First-principles data

Task: estimate the SevenNet-l3i5 (machine-learned potential) result for Mg2TiMnO6 (space group P4/mmm) (remark: not the ground state).
Answer: unit-cell volume 109.3 Å³, number of formula units Z 1 and volume per atom 10.93 Å³

Q: What does DFT (r2SCAN) give for SnPb5Si2 (space group P3m1)?
A: The unit-cell volume (Z = 1) is 279.3 Å³.

Task: estimate the DFT (LDA) result for SnBrCl (space group P4/nmm).
Answer: conventional cell volume 168.4 Å³ and number of atoms in the cell 6

Q: What does SevenNet-0 (machine-learned potential) give for W2CoNi (space group Pmmm)?
A: The volume of the conventional unit cell is 53.19 Å³ and the number of formula units Z is 1.